Simulation summary

[r2SCAN] BiSnInAg3 in R3: cell volume (hexagonal axes, Z = 3) = 408.6 Å³
[MACE-MPA-0 (machine-learned potential)] Co2Y2Te in P-6m2: volume of the unit cell (Z = 1) = 112.0 Å³
[HSE06] AgCu18Sr17P18 in C2: cell volume V = 2239 Å³, number of atoms in the cell = 108
[r2SCAN+rVV10] Hg5TeS4 in P3m1: volume of the unit cell (20 atoms) = 546.0 Å³, volume per atom = 27.30 Å³